{"formula": "GaBP2", "sg": "R3m", "xc": "DFT (PBE)", "unit cell volume (hexagonal axes, Z = 3) [Å³]": 193.1, "volume per atom [Å³]": 16.10}
{"formula": "monoclinic Li7V2O2Cl9", "sg": "No. 12", "xc": "r2SCAN+U+rVV10", "unit cell volume (Z = 2) [Å³]": 661.6}
{"formula": "monoclinic LiSnBr3", "sg": "No. 11", "xc": "r2SCAN meta-GGA", "unit cell volume [Å³]": 321.7, "number of formula units Z": 2, "volume per atom [Å³]": 32.17}
{"formula": "tetragonal GeSi11", "sg": "No. 115", "xc": "PET-OMat-S (machine-learned potential)", "unit cell volume [Å³]": 247.8, "number of atoms in the cell": 12, "volume per atom [Å³]": 20.65}
{"formula": "CuO", "sg": "P42/mmc", "xc": "DFT-LDA", "unit cell volume (4 atoms) [Å³]": 41.99}
{"formula": "spinel CdSc2S4", "xc": "r2SCAN meta-GGA", "unit cell volume [Å³]": 1249, "number of atoms in the cell": 56}
{"formula": "orthorhombic Ba4Sc2Hf2O11", "sg": "No. 46", "xc": "r2SCAN meta-GGA", "unit cell volume (Z = 4) [Å³]": 1177, "volume per atom [Å³]": 15.49}
{"formula": "rhombohedral Mn7CoO12", "sg": "No. 148", "xc": "PBE+U", "unit cell volume (hexagonal axes, Z = 3) [Å³]": 624.0}
{"formula": "monoclinic SnSi2O6", "sg": "No. 5", "xc": "DFT (PBE)", "unit cell volume (18 atoms) [Å³]": 267.5}
{"formula": "tetragonal Ta2PdSb3", "sg": "No. 115", "xc": "r2SCAN meta-GGA", "unit cell volume (6 atoms) [Å³]": 122.3, "volume per atom [Å³]": 20.38}
{"formula": "orthorhombic V2Mn3Ge", "sg": "No. 71", "xc": "r2SCAN meta-GGA", "unit cell volume (24 atoms) [Å³]": 328.6, "volume per atom [Å³]": 13.69}
{"formula": "cubic perovskite BaNbO3", "sg": "No. 221", "xc": "r2SCAN+rVV10", "unit cell volume [Å³]": 68.35, "number of atoms in the cell": 5}
{"formula": "rhombohedral GdGaO3 (gadolinium orthogallate)", "sg": "No. 161", "xc": "DFT-LDA", "unit cell volume (hexagonal axes, 30 atoms) [Å³]": 325.9}
{"formula": "monoclinic HfTeO5", "sg": "No. 15", "xc": "r2SCAN meta-GGA", "unit cell volume (28 atoms) [Å³]": 349.4}
{"formula": "tetragonal PbBiCuO2Se", "sg": "No. 129", "xc": "r2SCAN+rVV10", "unit cell volume [Å³]": 215.6, "number of atoms in the cell": 12, "volume per atom [Å³]": 17.97}
{"formula": "tetragonal Sc2HfPd", "sg": "No. 123", "xc": "DFT (PBEsol)", "unit cell volume [Å³]": 78.75, "number of atoms in the cell": 4}
{"formula": "orthorhombic AgZn2GaO4", "sg": "No. 42", "xc": "r2SCAN meta-GGA", "unit cell volume [Å³]": 405.0, "number of atoms in the cell": 32}
{"formula": "monoclinic Sr2MgTeO6", "sg": "No. 12", "xc": "SevenNet-0+D3(BJ) (machine-learned potential)", "unit cell volume (20 atoms) [Å³]": 251.6, "volume per atom [Å³]": 12.58}
{"formula": "C15 MgZn2", "sg": "Fd-3m", "xc": "MACE-MPA-0 (machine-learned potential)", "unit cell volume (Z = 8) [Å³]": 398.1, "volume per atom [Å³]": 16.59}
{"formula": "trigonal Ba3MgV2O9", "sg": "No. 164", "xc": "PBE+U", "unit cell volume (Z = 1) [Å³]": 194.4}
{"formula": "cubic TaMn4Ru", "sg": "No. 216", "xc": "MS0", "unit cell volume [Å³]": 286.7, "number of atoms in the cell": 24}
{"formula": "orthorhombic CaPdSi3", "sg": "No. 35", "xc": "r2SCAN meta-GGA", "unit cell volume [Å³]": 370.6, "number of atoms in the cell": 20}
{"formula": "rhombohedral As4Te3", "sg": "No. 166", "xc": "DFT-LDA", "unit cell volume (hexagonal axes, Z = 3) [Å³]": 517.6}
{"formula": "tetragonal ordered Ba0.5Sr0.5In", "sg": "No. 123", "xc": "DFT-LDA", "unit cell volume (4 atoms) [Å³]": 132.7}
{"formula": "ZrMnZn2Cu2", "sg": "Imm2", "xc": "r2SCAN meta-GGA", "unit cell volume [Å³]": 173.1, "number of atoms in the cell": 12}
{"formula": "LiPt2Zn", "sg": "P4/mmm", "xc": "r2SCAN meta-GGA", "unit cell volume [Å³]": 53.20, "number of atoms in the cell": 4}
{"formula": "chiolite (Na5Al3F14)", "xc": "MS2", "unit cell volume (44 atoms) [Å³]": 504.7}
{"formula": "hcp tin", "sg": "No. 194", "xc": "DFT (PBE)", "unit cell volume [Å³]": 55.46, "number of atoms in the cell": 2, "volume per atom [Å³]": 27.73}
{"formula": "monoclinic VNiSi", "sg": "No. 12", "xc": "SevenNet-0 (machine-learned potential)", "remark": "doubtful: it relaxed to a cell whose proportions differ from the given one's by over 8%", "unit cell volume [Å³]": 146.3, "number of formula units Z": 4}
{"formula": "monoclinic CuMgO2", "sg": "No. 11", "xc": "r2SCAN meta-GGA", "unit cell volume [Å³]": 158.4, "number of atoms in the cell": 16}
{"formula": "monoclinic Ba5Fe3W2O15", "sg": "No. 12", "xc": "r2SCAN+U", "unit cell volume (Z = 4) [Å³]": 1336}
{"formula": "cubic ordered Na0.25Li1.75Se", "sg": "No. 215", "xc": "DFT-LDA", "unit cell volume (12 atoms) [Å³]": 213.4, "volume per atom [Å³]": 17.79}